Simulation summary

Crystal & Symmetry & Functional & Fermi-level density of states [per eV per atom] \\
\hline
Mg₅CuAu₆ & Immm, orthorhombic & r²SCAN & 0.27 \\
Pd₆CuZn₅ & Cmmm, orthorhombic & r²SCAN & 0.22 \\
CeCoSb₂ & P4/nmm, tetragonal & r²SCAN & 1.11 \\
Ba₂SrSnN & P4/mmm, tetragonal & r2SCAN+rVV10 & 0.60 \\
CaAu₂Sb₂ & P2₁/m, monoclinic & r2SCAN+rVV10 & 0.17 \\
Mg₃ZrPd₁₂ & P4/mmm, tetragonal & r²SCAN & 0.81 \\
CuAl₂S₄ & I-42m, tetragonal & r²SCAN & 0.43 \\
V₇Se₁₂ & C2/m, monoclinic & r2SCAN+rVV10 & 0.30 \\
SrCo3As2 & P-1 & r²SCAN & 0.43 \\
TlCuCr4Se8 & F-43m & r²SCAN & 0.066 \\
Ag3Au4Al & P4/mmm & r²SCAN & 0.25 \\
Y₂SnSb & Cmcm, orthorhombic & r2SCAN+rVV10 & 0.35 \\
Sc₈CoPt₂ & C2/m, monoclinic & r²SCAN & 0.81 \\
Ag₂Zn₃Ga & P-1, triclinic & r²SCAN & 0.21 \\
NbPdSe₅ & Cmcm, orthorhombic & r2SCAN+rVV10 & 0.21 \\
Sr₃In₄Ge₄ & Immm, orthorhombic & r²SCAN & 0.30 \\
Sc₁₄HfTi & Amm2, orthorhombic & r²SCAN & 0.88 \\
YTi4Co5 & P4/mmm & r²SCAN & 0.51 \\
Sc₉MgIn₂ & P4/mmm, tetragonal & r²SCAN & 0.78 \\
Fe₂NiPt₅ & Pbam, orthorhombic & r²SCAN & 0.58 \\
LiCaAlSi₂ & I-4m2, tetragonal & r²SCAN & 0.23 \\
uranium trialuminide (UAl₃) & Pm-3m, cubic & r²SCAN & 0.50 \\
MnCr₂VO₈ & Cmmm, orthorhombic & r2SCAN+U & 0.18 \\
Zr₃As₂P & P-3m1, trigonal & r²SCAN & 0.49 \\
Ti₂Ta₃Mo₄ & P-3m1, trigonal & r²SCAN & 1.04 \\
NiRh & C2/m, monoclinic & r²SCAN & 1.21 \\
LaZnIn & P6₃/mmc, hexagonal & r²SCAN & 0.36 \\
BaSr₂CaCu & P4/mmm, tetragonal & r²SCAN & 0.83 \\
La₄NiGe₃ & Pmm2, orthorhombic & r²SCAN & 0.76 \\
Sc₃Pt₂Zn₉ & Immm, orthorhombic & r²SCAN & 0.43 \\
Y4CSe & C2/c & r²SCAN & 0.55 \\
SrMg₂Ag₄Zn & R-3m, rhombohedral & r²SCAN & 0.34 \\